Calculated properties

Formula  Symmetry  Method  Sb–neighbour distance averaged over the 6 closest atoms [Å]  As–neighbour distance averaged over the 6 closest atoms [Å]
SbAsSSe2  Cm  r2SCAN+D3(BJ)  2.815  2.732